First-principles data

LiAcSiO4 (Pnma) / DFT-r2SCAN / energy above hull 27 meV/atom / cohesive energy 6.24 eV/atom / density 5.90 g/cm³ / formation energy with spin-orbit coupling -3.214 eV/atom
Mo3W4Nb (Pmmm) / DFT-r2SCAN / interband ε2 (0.5 eV) 34 / interband ε2 (0.75 eV) 26 / interband ε2 (1 eV) 27 / interband ε2 (1.25 eV) 30 / interband ε2 (1.5 eV) 31 / interband ε2 (2 eV) 26
FeMo3Nb6 (P21/m) / DFT-r2SCAN / electrons per atom (filled shells, Nb 4d) 4.2 / band centre from the Fermi level (filled shells, Nb 4d) -2.06 eV / electrons per atom (filled shells, Mo 4d) 5.3 / band centre from the Fermi level (filled shells, Mo 4d) -2.07 eV / electrons per atom (filled shells, Fe 3d) 6.7 / band centre from the Fermi level (filled shells, Fe 3d) -2.25 eV
NpKF6 (P-31c) / r2SCAN+U / formation energy -3.46 eV/atom
amorphous Hf19.1La18.4O55.6N6.9 / r2SCAN with HSE06's shift (remark: a learned potential made the glass) / computed Tauc gap 4.223 eV / refractive index at 633 nm 2.130
Ni3PdCd8 (Pm-3m) / MACE-MPA-0 (machine-learned potential) / volume 20.6 Å³/atom
C8H13BaCoNO10 (P-1) / r2SCAN+U+rVV10 shifted to the HSE06 gap / refractive index at long wavelengths 1.64 / electronic permittivity 2.70 / refractive index at 589 nm 1.66 / birefringence at long wavelengths 0.067 / birefringence at 589 nm 0.071 / Abbe number 53
Pb4SnSTe2Se2 (C2/m) / DFT-r2SCAN / lattice constant a 13.95 Å / lattice constant b 6.300 Å / lattice constant c 9.857 Å / density 7.536 g/cm³ / mean distance to the nearest neighbour 3.024 Å / β of the conventional cell 134.9 °